Task: estimate the PBEsol+D3(BJ) result for SnAlSrH in P3m1, No. 156.
Answer: unit cell volume (4 atoms) 82.04 Å³ and volume per atom 20.51 Å³

Task: estimate the DFT-r2SCAN result for Sr3Zn3In in Cmcm.
Answer: unit cell volume 797.7 Å³ and number of formula units Z 4

Q: What does PET-OMAD-S (machine-learned potential) give for MoTi₃Si₂ in Cmmm, No. 65?
A: The unit cell volume (12 atoms) is 175.8 Å³.

Task: estimate the PET-OMat-S (machine-learned potential) result for ZnNi₅Pt₆ in Immm, No. 71.
Answer: unit cell volume 324.5 Å³, number of formula units Z 2 and volume per atom 13.52 Å³

Task: estimate the r2SCAN+U result for TiLiO₂ in I4₁/a, No. 88.
Answer: unit cell volume (32 atoms) 303.7 Å³

Q: What does MACE-MPA-0+D3(BJ) (machine-learned potential) give for magnesium metastannate (MgSnO₃) in P4mm, No. 99?
A: The unit cell volume (Z = 1) is 68.19 Å³.

Task: estimate the DFT-r2SCAN result for BaThAt6 in R-3.
Answer: unit cell volume (hexagonal axes, 24 atoms) 1291 Å³

Task: estimate the r2SCAN+rVV10 result for Fe₂BiAgO₅ in P4/mmm, No. 123.
Answer: unit cell volume 112.6 Å³, number of atoms in the cell 9 and volume per atom 12.51 Å³